monoclinic LaMg4O(BO3)3 [Cm]
functional: DFT-r2SCAN
unit cell volume (Z = 2): 381.2 Å³

orthorhombic Ca7CuZn8O16 [Pmn2_1]
functional: DFT-PBEsol
unit cell volume (Z = 2): 748.8 Å³

tetragonal Pb3Hg2S3Te2 [I-4m2]
functional: DFT-PBEsol
unit cell volume (Z = 2): 694.5 Å³

CuAl2-type Ta2Ni
functional: optB86b-vdW
unit cell volume: 185.4 Å³
number of atoms in the cell: 12

Sc4Ga3N7 [Cm]
functional: PET-OMat-S (machine-learned potential)
unit cell volume (Z = 2): 305.3 Å³

La3Mg2Ni4 [C2/m]
functional: DFT-r2SCAN
unit cell volume (Z = 2): 382.5 Å³

monoclinic HfTiH2 [Pm]
functional: SevenNet-l3i5 (machine-learned potential)
unit cell volume (12 atoms): 136.2 Å³

rhombohedral Lu2SiSe [R-3m]
functional: AM05
unit cell volume (hexagonal axes, Z = 3): 265.8 Å³

monoclinic GeMoO4 [P2/c]
functional: DFT-r2SCAN
unit cell volume: 120.4 Å³
number of atoms in the cell: 12
volume per atom: 10.03 Å³

Rb12NpO7 [R-3]
functional: r2SCAN+rVV10
unit cell volume (hexagonal axes, 60 atoms): 2372 Å³

Cs3K3Te2SSe3 [R3]
functional: SevenNet-0 (machine-learned potential)
unit cell volume (hexagonal axes, 36 atoms): 1546 Å³

rhombohedral LiAgO [R3m]
functional: DFT-PBE
unit cell volume (hexagonal axes, Z = 12): 442.5 Å³

orthorhombic CSi3 [Fmm2]
functional: DFT-PBEsol
unit cell volume (Z = 4): 244.5 Å³

orthorhombic Cd5SeTe4 [Imm2]
functional: DFT-r2SCAN
unit cell volume: 677.5 Å³
number of atoms in the cell: 20

trigonal MgLaNi2P2 [P-3m1]
functional: r2SCAN+rVV10
unit cell volume: 95.07 Å³
number of atoms in the cell: 6

tetragonal BaMg2AgGa [I4mm]
functional: DFT-HSE06
unit cell volume: 267.2 Å³
number of atoms in the cell: 10

trigonal Sc2MgAg3 [P-3m1]
functional: DFT-r2SCAN
unit cell volume: 231.2 Å³
number of atoms in the cell: 12

orthorhombic Co6In5Al [Cmmm]
functional: MACE-MPA-0 (machine-learned potential)
unit cell volume (Z = 2): 353.0 Å³

orthorhombic Cs2HfGe3O9 [P2_12_12_1]
functional: r2SCANh
unit cell volume (60 atoms): 1130 Å³

orthorhombic Ga5N4As [Imm2]
functional: DFT-r2SCAN
unit cell volume (Z = 2): 263.1 Å³

VNi5Zn4 [P4/mmm]
functional: DFT-r2SCAN
unit cell volume (Z = 1): 115.8 Å³

CuAl2-type Zr2Ni
functional: rVV10
unit cell volume: 225.1 Å³
number of atoms in the cell: 12

cubic MnNpF6 [Fm-3m]
functional: r2SCAN+U
unit cell volume: 625.6 Å³
number of atoms in the cell: 32

triclinic SbAsTa2O8 [P1]
functional: PET-OMat-S (machine-learned potential)
unit cell volume (Z = 1): 164.2 Å³
volume per atom: 13.68 Å³

tetragonal B2NP [P-4m2]
functional: DFT-PBEsol
unit cell volume (4 atoms): 34.43 Å³
volume per atom: 8.608 Å³

rhombohedral RbKPtH2 [R3m]
functional: r2SCAN+rVV10
unit cell volume (hexagonal axes, 15 atoms): 391.7 Å³

cubic Na6Sn2(BO3)4(SO4) [Fd-3]
functional: DFT-r2SCAN
unit cell volume (Z = 8): 2765 Å³
volume per atom: 11.92 Å³

orthorhombic Gd2MoC2 [Pnma]
functional: PBE+U
unit cell volume (Z = 4): 354.2 Å³

tetragonal Rh2FeAl [P4/mmm]
functional: HSEsol
unit cell volume (Z = 1): 52.04 Å³
volume per atom: 13.01 Å³

orthorhombic NbMoB4 [Pmmm]
functional: DFT (LDA)
unit cell volume: 52.71 Å³
number of formula units Z: 1

TlNiSbCl6 [P312]
functional: r2SCAN+U+rVV10
unit cell volume (Z = 1): 258.6 Å³

MgAgAl4 [C2/m]
functional: PET-OMat-S (machine-learned potential)
unit cell volume: 211.1 Å³
number of formula units Z: 2
volume per atom: 17.60 Å³